crystal & space group & system & functional & remark & result \\
\hline
CaCd(CO3)2 & R-3, no. 148 & - & DFT (r2SCAN) & - & volume 11.9 Å³ per atom \\
In2SnO5 & Cmcm, no. 63 & In interstitial, in the growth that favours it most & r2SCAN with HSE06 band edges & further charges may be stable & formation energy with Fermi level in mid gap -2.50 eV \\